First-principles data

Within r²SCAN+rVV10 shifted to the HSE06 gap, triclinic AgBr$_{2}$Cl$_{5}$ (P1, no. 1) is found to have a theoretical E$_{onset}$ − E$_{g}$ of 0.16 eV, a direct optical absorption onset E$_{onset}$ at 10 μm⁻¹ of 2.80 eV, a 589 nm absorption coefficient due to k-conserving transitions of 0.00 per μm and an ideal solar conversion efficiency of a 0.5 micron thick PV cell without phonon-assisted absorption of 8.0 %. monoclinic Ba$_{2}$UAs$_{3}$ (C2/m, no. 12) was studied in r²SCAN+rVV10 shifted to the HSE06 gap, where its theoretical E$_{onset}$ − E$_{g}$ equals 0.13 eV, its direct optical absorption onset E$_{onset}$ at 10 μm⁻¹ equals 1.28 eV, its 589 nm absorption coefficient due to k-conserving transitions equals 34 per μm and its ideal solar conversion efficiency of a 0.5 micron thick PV cell without phonon-assisted absorption equals 26.8 %. orthorhombic Cs$_{2}$Te$_{2}$ (Pbam, no. 55) was studied in r²SCAN+rVV10 shifted to the HSE06 gap, where its theoretical E$_{onset}$ − E$_{g}$ equals 0.41 eV, its direct optical absorption onset E$_{onset}$ at 10 μm⁻¹ equals 2.36 eV, its 589 nm absorption coefficient due to k-conserving transitions equals 0.13 per μm and its ideal solar conversion efficiency of a 0.5 micron thick PV cell without phonon-assisted absorption equals 14.4 %. monoclinic LiTaS$_{3}$ (C2/m, no. 12) was studied in r²SCAN shifted to the HSE06 gap, where its theoretical E$_{onset}$ − E$_{g}$ equals 0.09 eV, its direct optical absorption onset E$_{onset}$ at 10 μm⁻¹ equals 1.98 eV, its 589 nm absorption coefficient due to k-conserving transitions equals 17 per μm and its ideal solar conversion efficiency of a 0.5 micron thick PV cell without phonon-assisted absorption equals 24.4 %. triclinic C$_{19}$H$_{11}$Cl$_{2}$MnN$_{3}$ (P$\bar{1}$, no. 2) was studied in r²SCAN+rVV10 shifted to the HSE06 gap, where its theoretical E$_{onset}$ − E$_{g}$ equals 0.64 eV, its direct optical absorption onset E$_{onset}$ at 10 μm⁻¹ equals 3.64 eV, its 589 nm absorption coefficient due to k-conserving transitions equals 0.00 per μm and its ideal solar conversion efficiency of a 0.5 micron thick PV cell without phonon-assisted absorption equals 4.9 %. tetragonal BaMg$_{2}$N$_{2}$ (I4/mmm, no. 139) was studied in r²SCAN shifted to the HSE06 gap, where its theoretical E$_{onset}$ − E$_{g}$ equals 0.41 eV, its direct optical absorption onset E$_{onset}$ at 10 μm⁻¹ equals 3.75 eV, its 589 nm absorption coefficient due to k-conserving transitions equals 0.00 per μm and its ideal solar conversion efficiency of a 0.5 micron thick PV cell without phonon-assisted absorption equals 5.2 %. Am3TaO6 (P21/c) was studied in r²SCAN shifted to the HSE06 gap, where its theoretical E$_{onset}$ − E$_{g}$ equals 0.05 eV, its direct optical absorption onset E$_{onset}$ at 10 μm⁻¹ equals 0.98 eV, its 589 nm absorption coefficient due to k-conserving transitions equals 7.5 per μm and its ideal solar conversion efficiency of a 0.5 micron thick PV cell without phonon-assisted absorption equals 28.7 %. Within r²SCAN+rVV10 shifted to the HSE06 gap, triclinic GaSe$_{2}$ (P$\bar{1}$, no. 2) is found to have a theoretical E$_{onset}$ − E$_{g}$ of 0.06 eV, a direct optical absorption onset E$_{onset}$ at 10 μm⁻¹ of 3.23 eV, a 589 nm absorption coefficient due to k-conserving transitions of 5.0 per μm and an ideal solar conversion efficiency of a 0.5 micron thick PV cell without phonon-assisted absorption of 28.7 %. Within r²SCAN+U+rVV10 shifted to the HSE06 gap, triclinic Rb$_{2}$KWCl$_{8}$ (P$\bar{1}$, no. 2) is found to have a theoretical E$_{onset}$ − E$_{g}$ of 0.18 eV, a direct optical absorption onset E$_{onset}$ at 10 μm⁻¹ of 2.78 eV, a 589 nm absorption coefficient due to k-conserving transitions of 2.7 per μm and an ideal solar conversion efficiency of a 0.5 micron thick PV cell without phonon-assisted absorption of 26.7 %. Zn2VWO6 (P21/c) was studied in r²SCAN+U shifted to the HSE06 gap, where its theoretical E$_{onset}$ − E$_{g}$ equals 0.26 eV, its 589 nm absorption coefficient due to k-conserving transitions equals 2.8 per μm and its ideal solar conversion efficiency of a 0.5 micron thick PV cell without phonon-assisted absorption equals 25.2 %. Within r²SCAN+rVV10 shifted to the HSE06 gap, monoclinic In$_{2}$GeI$_{8}$ (C2/m, no. 12) is found to have a theoretical E$_{onset}$ − E$_{g}$ of 0.34 eV, a direct optical absorption onset E$_{onset}$ at 10 μm⁻¹ of 3.36 eV, a 589 nm absorption coefficient due to k-conserving transitions of 0.00 per μm and an ideal solar conversion efficiency of a 0.5 micron thick PV cell without phonon-assisted absorption of 8.9 %. trigonal Sb$_{2}$Se$_{2}$BrCl (P3m1, no. 156) was studied in r²SCAN+rVV10 shifted to the HSE06 gap, where its theoretical E$_{onset}$ − E$_{g}$ equals 0.16 eV, its direct optical absorption onset E$_{onset}$ at 10 μm⁻¹ equals 2.39 eV, its 589 nm absorption coefficient due to k-conserving transitions equals 5.1 per μm and its ideal solar conversion efficiency of a 0.5 micron thick PV cell without phonon-assisted absorption equals 27.2 %.